PBEsol predicts that ZnBeSeTe in P3m1 has an electron band mass of 0.15 m_e.

PBEsol gives GaIn5P6 in P31m an electron band mass of 0.06 m_e.

LAK gives ceria (CeO2) in Fm-3m (remark: doubtful) an electron band mass of 3.51 m_e.

r2SCAN gives In2CaO4 in Cm an electron band mass of 0.27 m_e.

PBE predicts that CsTlSnF6 in P3m1 (remark: doubtful) has an electron band mass of 1.54 m_e.

PBEsol predicts that zincblende AlP in F-43m has an electron band mass of 0.32 m_e.

r2SCAN predicts that RbICl2 in R-3m has an electron band mass of 1.06 m_e.

r2SCAN predicts that SD-Li2PO2N has an electron band mass of 0.60 m_e.

r2SCAN+rVV10 gives In3P2SI in Pmn21 an electron band mass of 0.17 m_e.

PBE gives fluorite-type SrCl2 in Fm-3m an electron band mass of 0.39 m_e.

r2SCAN+rVV10 gives Li3BiS3 in P21/m an electron band mass of 0.34 m_e.

r2SCAN predicts that Mn2Ba2SbPF2 in P4mm has an electron band mass of 1.46 m_e.

optB88-vdW predicts that ScLiS2 in R-3m (at 2 GPa) has an electron band mass of 0.55 m_e.

PBEsol predicts that Nb2YLaO8 in C2 has an electron band mass of 1.25 m_e.

LDA gives vacancy-ordered double perovskite SnCs2Cl6 (at 1.5 GPa) an electron band mass of 0.42 m_e.

Experiment gives CdS (phase not stated) an electron mass of 0.21 m_e (averaged effective mass). PBEsol predicts that zinc-blende CdS in F-43m has an electron band mass of 0.11 m_e.